[DFT-PBE] BaNi2As2 (space group C2/m): unit cell volume = 207.0 Å³, number of formula units Z = 2